Simulation summary

CsRbLuYO4 (space group Pmm2)
functional: r²SCAN
net magnetic moment: 0.00 μB per formula unit

Mn2 Pd3 Ti1 (space group P31m)
functional: GGA-PBE
remark: another spin order may be lower
net moment: 4.67 μB/formula unit

Y2TaPdS6 (space group Pnnm)
functional: r²SCAN+rVV10
total magnetic moment per formula unit: 0.00 μB

Co1 Ir3 W2 (space group R-3m)
functional: GGA-PBEsol
remark: not the ground state
total spin moment per formula unit: 1.31 μB

B1 H2 Mn2 Na1 O11 Si3 (space group P-1)
functional: r²SCAN+U
net moment per formula unit: 10.0 μB

O24 Pr1 Sb7 Ti6 (space group P1)
functional: r²SCAN
remark: 4f moments left out
M_tot: 0.00 μB per formula unit

Cd2 Mg1 Se3 (space group Imm2)
functional: HSE
total spin moment: 0.00 μB per formula unit

Cr1 Ir1 Si1 (space group Pnma)
functional: GGA-PBE
net moment: 0.00 μB/formula unit

As2 Ge3 Te6 (space group R-3m)
functional: HSE06+D3
total spin moment: 0.00 μB per formula unit

Ge1 Mn1 S2 (space group C2/m)
functional: GGA-PBE
magnetic moment per formula unit: 0.00 μB

SrCu2O4 (space group I41/a)
functional: GGA-PBE
total magnetic moment: 0.00 μB per formula unit

I6 Ta1 V1 (space group P4_2/m)
functional: r²SCAN+U+rVV10
M_tot per f.u.: 2.0 μ_B

Cl1 O1 Tm1 (space group P4/nmm)
functional: GGA-PBE
remark: 4f moments left out
net magnetic moment: 0.00 μB/formula unit

Pr2 S5 Th1 (space group Pnma)
functional: r²SCAN
remark: 4f moments left out
net moment: 0.00 μB/formula unit

KNbMo2Se6 (space group P-62m)
functional: r²SCAN
net magnetic moment: 0.00 μB per formula unit

Cu1 P1 Si1 Zr1 (space group P4/nmm)
functional: r²SCAN
M_tot: 0.00 μB per formula unit